Simulation summary

Crystal & Space group & System & Functional & Zero phonon line (hole capture at charge 0) [eV] & Relaxation energy (hole capture at charge 0) [eV] & Mean phonon energy (hole capture at charge 0) [meV] & Lower bound on the Huang Rhys factor (hole capture at charge 0) & Classical barrier to nonradiative capture (hole capture at charge 0) [eV] & Emission peak if radiative (hole capture at charge 0) [eV] \\
\hline
tetragonal PbTiO3 & P4mm & interstitial H & HSE06 hybrid DFT & 2.74 & 0.87 & 81 & 10.8 & 1.01 & 1.87 \\